| Crystal | Symmetry | System | Method | Remark | Result |
|---|---|---|---|---|---|
| Ba2SnS4 | P21/c, monoclinic | - | HSE06 | - | electronic part of the relative permittivity (εel) 4.80; RI 2.19; birefringence 0.042; reflectance in the transparent region below the gap 0.139; electronic contribution to the polarizability 26.8 Å³ per formula unit |
| LaLuCu2O2Se2 | P4mm, tetragonal | under biaxial strain of +1% in the (100) plane | r²SCAN+D4 | - | calculated band gap 1.4 eV |
| KH | Pm-3m, cubic | constrained to the RbH lattice | r²SCAN | - | calculated band gap 2.6 eV |
| V5Te4 | C2/m, monoclinic | - | r²SCAN | - | shear modulus G 32 GPa; Young modulus 80 GPa |
| Ba3SnTeS4 | Cmcm, orthorhombic | - | HSE06 | - | electronic part of the relative permittivity (εel) 5.07; RI 2.25; birefringence 0.020; reflectance in the transparent region below the gap 0.148; electronic contribution to the polarizability 38.5 Å³ per formula unit |
| Cu2CdSnSe2S2 | C2, monoclinic | Li-on-Cd substitution (LiCd) | HSE06 | - | acceptor level (0/1-) above Ev 0.04 eV; acceptor level (0/1-) below Ec 0.81 eV |
| TiCoGa5 | P4/mmm, tetragonal | - | r²SCAN | - | ⟨q_Bader⟩(Ti) 1.23 e; ⟨q_Bader⟩(Co) -0.57 e; ⟨q_Bader⟩(Ga) -0.13 e |
| Ca2Co3O8 | C2/m, monoclinic | Fe-on-Co substitution (FeCo) (site 1 of 2), 1 out of 6 | r²SCAN | - | density of states within about 0.4 eV of the Fermi energy 0.314 states/eV per atom; near-EF spin polarization -94.74 %; M_tot per cell 7 Bohr magnetons; maximum local spin moment 2.334 Bohr magnetons |
| AlAs | - | Ta_i diffusion, doubly positive, unpaired electrons: 3 | r²SCAN | If the spin changes on the way, to 1 unpaired electrons, the barrier in r2SCAN could be as low as 2.27 eV; If the spin changes on the way, to 1 unpaired electrons, the barrier in HSE06 could be as low as 2.34 eV | 3D migration energy barrier Em 2.45 eV |
| AgInTeSe | Cc, monoclinic | Ag monovacancy (VAg) | DD-RSH-CAM | - | acceptor level (0/1-) above Ev 0.04 eV; acceptor level (0/1-) below Ec 1.17 eV |
| Cu2HgSnSe2S2 | C2 | - | r²SCAN+rVV10 | - | compression modulus 69 GPa |
| NaCaBeSi2O6F | P212121 | - | r²SCAN with spin–orbit coupling | - | valence-band spin splitting 1 meV; magnitude of the conduction-band spin splitting 0.00 meV |
| Mg2ZnSnO4 | C2/m | - | LDA | doubtful: it includes the strain energy of another functional's geometry | formation energy -2.0 eV/atom |
| ScGa3N4 | Cm | - | r²SCAN | without LO-TO splitting | maximum zone-center phonon frequency (no LO-TO splitting) 700 1/cm |
| Ti3Rh2IrGa3 | P-62m, hexagonal | - | r²SCAN | - | 450 nm reflectance 53 %; 550 nm reflectance 58 %; 633 nm reflectance 54 %; 650 nm reflectance 54 % |
| EuYbH2Br2 | P4mm, tetragonal | - | r²SCAN | - | magnetization M 1.2 Bohr magnetons per atom |